{"formula": "MgYCu₂", "sg": "P4/mmm, #123", "xc": "PBEsol+SOC", "DOS within ~0.2 eV of EF [states/eV per atom]": 0.557}
{"formula": "zinc-blende AlAs", "sg": "F-43m", "case": "Al on As's site", "xc": "hybrid DFT (HSE06)", "transition level ε(+2/+1) measured from the VBM [eV]": 0.27, "transition level ε(+2/+1) measured down from the CBM [eV]": 1.82, "transition level ε(+1/0) measured from the VBM [eV]": 0.69, "transition level ε(+1/0) measured down from the CBM [eV]": 1.40, "transition level ε(0/-1) measured from the VBM [eV]": 1.13, "transition level ε(0/-1) measured down from the CBM [eV]": 0.97}
{"formula": "FeIr₂", "sg": "C2/m, #12", "case": "parallel (FM) spin order", "xc": "DFT (r2SCAN)", "remark": "doubtful", "average volume per atom [Å3/atom]": 13.7}
{"formula": "TiS", "sg": "P63/mmc", "case": "-3.6% uniaxial strain along [1-100]", "xc": "vdW-DF2", "lowest ω_opt(Γ) (< 0 if imaginary) [cm-1]": 203.5}
{"formula": "InGaO₃ (0001) (P6₃/mmc)/MoS₂ (0001) (P6₃/mmc) interface", "xc": "r2SCAN+rVV10", "work per unit area to separate the interface into two free surfaces [J/m^2]": 0.29, "shortest film–substrate distance [Å]": 3.07, "interfacial dipole energy [eV]": 0.65}
{"formula": "Ca₂VIr₃", "sg": "P6₃/mmc, #194", "xc": "DFT (r2SCAN)", "superconducting gap Δ [meV]": 0.11, "superconducting gap spread [%]": 120, "London magnetic penetration depth [nm]": 63, "ξ [nm]": 500, "phonon-enhanced Sommerfeld coefficient [mJ/(K² mol of formula units)]": 13, "N(EF) for both spins [per eV per atom]": 0.61}
{"formula": "TiTaCu₂", "sg": "P2/m, #10", "xc": "PET-MAD-S 1.6 (machine-learned potential)", "average volume per atom [Å3/atom]": 14.5}
{"formula": "Zr₆O₁₁", "sg": "Pmm2, #25", "xc": "DFT (r2SCAN)", "remark": "signs depend on the cell's orientation", "second-harmonic generation coefficient d31 [pm/V]": -25.1, "second-harmonic generation coefficient d32 [pm/V]": 24.0, "second-harmonic generation coefficient d33 [pm/V]": -1.15}
{"formula": "YCuZnAs₂", "sg": "P3m1, #156", "case": "free carriers (electrons)", "xc": "HSE06 with spin–orbit coupling", "thermopower at 300 K for a doping level of 1e+18 cm⁻³ [μV K⁻¹]": -501, "thermopower at 300 K for a doping level of 1e+19 cm⁻³ [μV K⁻¹]": -305, "thermopower at 300 K for a doping level of 1e+20 cm⁻³ [μV K⁻¹]": -133, "thermopower at 300 K for a doping level of 1e+21 cm⁻³ [μV K⁻¹]": -61}
{"formula": "ZnTaNi₂", "sg": "P4/mmm, #123", "xc": "mBEEF", "average volume per atom [Å3/atom]": 12.6}
{"formula": "Mg₃MnAl₅", "sg": "P3̄m1, #164", "xc": "a learned potential, on a structure that the potential relaxed and DFT didn't", "mean atomic volume of the structure optimised with a machine-learned potential and not with DFT [Å3/atom]": 17.51, "formation energy from a machine-learning potential on its own relaxed structure without DFT relaxation [eV/atom]": -0.068, "ΔE_MLIP vs. competing phases (MLIP-relaxed, not DFT-relaxed) [meV atom⁻¹]": 49}
{"formula": "Hg₃SbI₃", "sg": "Pm, #6", "xc": "DFT (r2SCAN)", "remark": "without LO-TO splitting", "highest-frequency Γ mode without LO–TO splitting [cm-1]": 181}
{"formula": "Li₂PdO₃", "sg": "C2/m, #12", "xc": "DFT (r2SCAN)", "modulus of rigidity [GPa]": 66, "elastic modulus (E) [GPa]": 168}
{"formula": "MgNi₆ZnN₂", "sg": "Fm3̄m, #225", "xc": "DFT (r2SCAN)", "absorptive part of the interband relative permittivity at 3 eV": 13, "absorptive part of the interband relative permittivity at 5 eV": 9.0}
{"formula": "Pd₄Se (001) (P4̄2₁c)/BaSe (100) (Fm3̄m) interface", "xc": "r2SCAN+rVV10", "shortest film–substrate distance [Å]": 2.48, "interfacial dipole energy [eV]": 1.57}
{"formula": "PmOI", "sg": "P4/nmm, #129", "xc": "r2SCAN+rVV10", "electron mass m* in the basal (ab) plane [m_0]": 1.4, "me*[001] [m_0]": 1.1}
{"formula": "SrMg₃TiN₄", "sg": "I4₁/a, #88", "case": "substitutional Al impurity at the Mg site (Al(Mg)), 16f (0.02, 0.41, 0.06)", "xc": "r2SCAN with HSE06 band edges", "spectral width of the emission at T = 300 K (h⁺ capture, initial q = 0) [eV]": 0.50}
{"formula": "Pa(SO₄)₂I", "sg": "P3̄m1, #164", "xc": "r2SCAN shifted to the HSE06 gap", "long-wavelength refractive index": 2.13, "ion-clamped dielectric constant": 4.52, "zero-frequency electronic birefringence Δn(0)": 0.583, "birefringence at a wavelength of 589 nm": 0.564, "direct absorption edge (α = 1 μm⁻¹) [eV]": 1.89, "computed offset of the absorption onset above the band gap [eV]": 0.17}
{"formula": "amorphous As18S82", "xc": "DFT (r2SCAN)", "remark": "a learned potential made the glass", "εs": 6.100}
{"formula": "FeZn₂Al₆", "sg": "P6̄2m, #189", "xc": "PET-OMat-S (machine-learned potential)", "remark": "without LO-TO splitting", "highest-frequency Γ mode without LO–TO splitting [cm-1]": 314}
{"formula": "Sr2Pd3InSn4", "sg": "P-4m2", "xc": "DFT (r2SCAN)", "In NQCC (absolute value) [MHz]": 105, "highest ν_NQR(In) [MHz]": 17.5}
{"formula": "Zr₃ON(101̄) slab", "sg": "C2/m, #12", "xc": "DFT (r2SCAN)", "work function Φ [eV]": 3.02}
{"formula": "Fr2Pt3Te4", "sg": "Fmmm", "xc": "r2SCAN+rVV10", "heat of formation [eV/atom]": -0.70}
{"formula": "ZnSnP₂(110) slab", "sg": "P4̄m2, #115", "case": "top layer half a plane of P, then ZnSn, from the bulk band edges", "xc": "DFT (r2SCAN)", "surface electron affinity (EA) [eV]": 4.57, "experiment": "ZnSnP2 (chalcopyrite, I-42d): surface electron affinity = 4.25 eV"}
{"formula": "CO2", "sg": "Pa-3", "case": "at 6 GPa", "xc": "HSE06+D3", "lowest ω_opt(Γ) (< 0 if imaginary) [cm-1]": 106.0}
{"formula": "Pb₄HgCl₈", "sg": "C2/m, #12", "xc": "r2SCAN+rVV10", "6s-projected electron count per Pb site in the occupied bands": 2.0, "band center ε_6s − E_VBM of occupied Pb states [eV]": -6.46, "6p-projected electron count per Pb site in the occupied bands": 1.3, "5d-projected electron count per Hg site in the occupied bands": 10, "band center ε_5d − E_VBM of occupied Hg states [eV]": -4.37, "3p-projected electron count per Cl site in the occupied bands": 5.5}
{"formula": "Li5AlO4", "sg": "Pbca", "case": "N on O's site, site 8c at 0.01 0.51 0.75", "xc": "r2SCAN with HSE06 band edges", "unpaired electron number in the q = +1 state": 2, "unpaired electron number in the q = 0 state": 1, "unpaired electron number in the q = -1 state": 0.00}
{"formula": "Ag₂Mn₃Cl₈", "sg": "R3̄m, #166", "xc": "r2SCAN+U", "principal EFG component Vzz at the Ag site [×10²¹ V/m²]": -3.18, "EFG asymmetry parameter η at the Ag site": 0.00, "principal EFG component Vzz at the Mn site [×10²¹ V/m²]": -0.61, "EFG asymmetry parameter η at the Mn site": 0.95, "Mn NQCC (absolute value) [MHz]": 4.86, "highest ν_NQR(Mn) [MHz]": 1.30}
{"formula": "Sr₄CaS₅", "sg": "I4/mmm, #139", "case": "at a temperature of 300 K", "xc": "r2SCAN+rVV10", "50% thermal conductivity accumulation frequency at 100 nm grain size [cm-1]": 86, "90% thermal conductivity accumulation frequency at 100 nm grain size [cm-1]": 148}
{"formula": "BaMo₃O₁₀", "sg": "P2₁/c, #14", "case": "positive charge carriers (holes)", "xc": "HSE06 with spin–orbit coupling", "remark": "The holes are so heavy that they may hop rather than move in bands, which the calculation assumes", "thermopower at 900 K for a doping level of 1e+18 cm⁻³ [μV K⁻¹]": 854, "thermopower at 900 K for a doping level of 1e+19 cm⁻³ [μV K⁻¹]": 655, "thermopower at 900 K for a doping level of 1e+20 cm⁻³ [μV K⁻¹]": 457, "thermopower at 900 K for a doping level of 1e+21 cm⁻³ [μV K⁻¹]": 258}
{"formula": "Cu₁₂TaNb₃Te₁₆", "sg": "I4̄3m, #217", "xc": "HSEsol", "computed bandgap energy [eV]": 1.56}
{"formula": "C₁₈H₁₇IO₃", "sg": "P2₁, #4", "xc": "r2SCAN+rVV10", "electron m* (∥ b) [m_0]": 10, "me* at 12° from the (100) plane normal [m_0]": 16, "electron mass 12° off the c-axis [m_0]": 42}